DFT results

When HfMnAs$_{2}$ (space group P$\bar{3}$m1) is calculated with r2SCAN, the permittivity at 633 nm (ε1) is -1.2 and the permittivity at 633 nm (ε2) is 16.

We ran r2SCAN on Mg5Au4Zn (space group P4/mmm) and found that its permittivity at 633 nm (ε1) is -32 and its permittivity at 633 nm (ε2) is 12.

We ran r2SCAN on Fe2MoAl (space group Fm-3m) and found that its permittivity at 633 nm (ε1) is 3.1 and its permittivity at 633 nm (ε2) is 26.

When Cu$_{2}$PdAl (space group F$\bar{4}$3m) is calculated with r2SCAN, the permittivity at 633 nm (ε1) is -9.7 and the permittivity at 633 nm (ε2) is 2.4.